Calculations on calcium tetrafluoroborate (Ca(BF₄)₂) (space group No. 126) with r2SCAN yield a magnetic moment of 0.00 μB/formula unit.

With PBEsol, we obtain for terbium oxysulfide (Tb₂O₂S) (space group No. 139) (remark: another spin order may be lower) a magnetic moment of 12.0 μB/formula unit.